DFT results

Formula  Space group  Method  Energy above the ground-state hull [meV atom⁻¹]  Theoretical density [g cm⁻³]
Rb3NaFe2Cl8  C2/m  r2SCAN+U+rVV10  54  2.76